First-principles data

Crystal & Space group & Method & Remark & Result \\
\hline
La$_{2}$CoGa & No. 63 & r2SCAN & - & average QTAIM charge of La 1.05 e; average QTAIM charge of Co -0.97 e; average QTAIM charge of Ga -1.12 e \\
Cr(110)/ZrO$_{2}$(110) (polar orthorhombic hafnia structure) interface & - & r²SCAN+rVV10 & this method failed a lab check: a work of adhesion's change between two substrates & ideal work of separation (W$_{sep}$) 2.23 J/m^2; adhesion work (no more than twice the surface energy of the metal) 2.23 J/m^2; contact angle (CA) 107 degrees \\
AgInSe$_{2}$O$_{8}$ & No. 12 & DD-PBE0 & - & computed band gap 4.18 eV \\
AgNO$_{2}$ & No. 44 & r²SCAN+SOC & The undoped crystal's own electrons and holes change the coefficient by 10 μV/K or more up to 10¹⁸ per cm³ at 900 K, and the second set's often at heavier doping and lower temperature too. Those values hang on the gap, and on giving electrons and holes the same relaxation time. r2SCAN usually makes a gap too narrow. HSE06 gives these bands a gap of 2.65 eV & a-axis Seebeck coefficient α$_{a}$ (undoped, T = 900 K) -440 μV K⁻¹; Seebeck coefficient S$_{b}$ of the undoped material at 900 K 864 μV K⁻¹; intrinsic Seebeck coefficient along the c axis at 900 K 138 μV K⁻¹ \\
CoAsO$_{2}$Cl & No. 11 & r²SCAN+U & - & energy above the hull (EAH) 88 meV per atom; ρ 4.53 g/cm^3 \\
Na$_{2}$CeN$_{2}$ & No. 164 & r²SCAN+rVV10 & - & electron density-of-states effective mass 14 m_0; conduction band effective density of states N$_{c}$ at room temperature 1.4e+21 cm^-3; spacing of the two lowest CBs 0.23 eV; hole effective mass 1.7 m_0; DOS effective mass m*$_{DOS}$ (holes) 2.7 m_0; N$_{v}$ at room temperature 1.1e+20 cm^-3 \\
Hg$_{2}$Zn$_{3}$S$_{5}$ & No. 160 & PBE0 & - & lowest ω$_{opt}$(Γ) (< 0 if imaginary) 25.24 cm-1 \\
La$_{2}$Co$_{3}$Ni & No. 166 & r2SCAN & - & d ln M/d ln V 1.17; bulk modulus of elasticity 84.7 GPa \\
C15 ZrMo$_{2}$ & No. 227 & r2SCAN & - & energy released in the reaction with solid sulfur 3.33 eV per S atom; weight gain in the first step of sulfur uptake 11.3 % \\
Ti$_{4}$VS$_{8}$ & No. 12 & r2SCAN & - & magnetization M 0.00 μB/atom \\
Al$_{4}$SbAs$_{3}$ & No. 4 & LDA & doubtful: the gap is so narrow that the bands may be crossed or inverted & computed lowest direct bandgap 0.074 eV \\
BaSnO$_{3}$(100) [Pm$\bar{3}$m] covered by TiAl$_{3}$(001) [I4/mmm] & - & r²SCAN+rVV10 & this method failed a lab check: work of separation & separation work 2.70 J/m^2 \\